## Zr2NiOsBi2 (I-42d)
r2SCAN meta-GGA results
enthalpy of formation: -0.42 eV atom⁻¹

## Sr3PdZn2 (Pnma)
r2SCAN meta-GGA results
E above hull: 6 meV/atom
cohesive energy Ec: 2.44 eV atom⁻¹
theoretical density: 4.48 g/cm3

## C11H15N5S (P-1)
r2SCAN+rVV10 results
electron mass 10° off the a-axis: 1.2 m_0
effective electron mass at 13° to the [111] direction: 8.7 m_0
effective electron mass at 6° to the [01−1] direction: 43 m_0

## BaYAu2 (P4/mmm)
HSE12s+SOC results
remark: doubtful
DOS within ~0.2 eV of EF: 0.678 states/eV per atom

## SrMgB2O5 (P21/c)
r2SCAN meta-GGA results
average on-site force constant of Sr: 119 N/m
average on-site force constant of Mg: 197 N/m
average on-site force constant of B: 638 N/m
average on-site force constant of O: 355 N/m

## Cr6Al2GaB6 (C2/m)
r2SCAN meta-GGA results
distance from aluminum to the closest atom in its first coordination shell: 2.249 Å
distance from aluminum to the furthest atom in its first coordination sphere: 2.249 Å

## Li4Si2Se3S3 (P1)
DFT (PBEsol) results
theoretical density: 2.770 g/cm3
mean nearest-neighbor separation: 2.262 Å
a-axis length: 5.933 Å
b: 6.944 Å
c lattice constant: 6.956 Å
mean shortest distance from S to any other atom: 2.153 Å

## hexagonal Re (0001)/monoclinic ZnWO4 (010)
r2SCAN+rVV10 results
d_min (film–substrate): 2.13 Å
potential step due to the interface dipole: 0.71 eV